We ran r2SCAN+rVV10 on orthorhombic W2O3Cl4 (Pnnm) and found that its total spin moment is 0.00 μB/formula unit.
When orthorhombic Th2S3 (dithorium trisulfide) (Pnma) is calculated with LAK, the net moment is 0.44 μB/formula unit.
When tetragonal NdIrSb (I41md) is calculated with MS-B86bl (remark: another spin order may be lower), the magnetic moment is 3.09 μB per formula unit.
When monoclinic Co16Ru47Cd (Cm) is calculated with DFT (r2SCAN), the total spin moment per formula unit is 0.25 μB.